DFT results

1. MgHgZn2Se4 (I-42m), (102) surface, ending in MgHgZn2Se4 over MgHgZn2Se4, from the bulk band edges: HSE06 surface ionization energy 6.27 eV
2. (011)-oriented SrCaSi surface (Pnma, #62): r2SCAN surface ionization energy 2.64 eV
3. (0001)-oriented YAgTeS surface (R-3m, #166), Ag-terminated, with Te beneath, from the bulk band edges: HSE06 surface ionization energy 5.00 eV
4. (130)-oriented YMgInTe₃ surface (Cmcm, #63), Mg-terminated, with In beneath, from the bulk band edges: HSE06 surface ionization energy 4.69 eV
5. (011)-oriented Rb₂Zn₃S₄ surface (Ibam, #72), ZnS-terminated, with Rb beneath, from the bulk band edges: r2SCAN surface ionization energy 5.55 eV
6. Pb2Bi2Te2Se3 (P-3m1), (0001) surface: r2SCAN+rVV10 surface ionization energy 5.59 eV
7. (001)-oriented Y₂NiAlO₆ surface (P2₁/c, #14), terminated by a half layer of O, with Y₂O₂ beneath, from the bulk band edges: r2SCAN+U surface ionization energy 6.30 eV
8. (001)-oriented ThTe₂I₂ surface (P-1, #2): r2SCAN+rVV10 surface ionization energy 5.68 eV
9. TiMn2O6 (P-31m), (10-10) surface, 8.3 Å film: HSE06 (remark: not the ground state) surface ionization energy 6.81 eV
10. (111)-oriented orthorhombic Ag₂SO₄ surface, Ag-terminated, with O beneath, from the bulk band edges: HSE06 surface ionization energy 6.56 eV
11. (20-1)-oriented Sr₂CrMoO₆ surface (C2/m, #12), terminated by a half layer of Cr, with 2 O beneath, from the bulk band edges: r2SCAN+U surface ionization energy 3.15 eV
12. (11-20)-oriented CsRbHCl surface (R3m, #160), 4.5 Å film: PBEsol+D3(BJ) surface ionization energy 3.49 eV
13. (001)-oriented Cs₂WO₄ surface (Pnma, #62), Cs-terminated, with 2 O beneath, from the bulk band edges: HSE06 surface ionization energy 6.46 eV
14. (010)-oriented orthorhombic Zr₂WO₄(PO₄)₂ surface, terminated by 2 O, with 2 O (out of WO₂), W (out of WO₂) and 2 P beneath, from the bulk band edges: HSE06 surface ionization energy 11.17 eV
15. (010)-oriented HgCd₂Te₃ surface (Cc, #9): r2SCAN surface ionization energy 5.41 eV
16. KNiCl3 (P63cm), (10-10) surface, ending in Cl over KNiCl, from the bulk band edges: HSE06 surface ionization energy 7.97 eV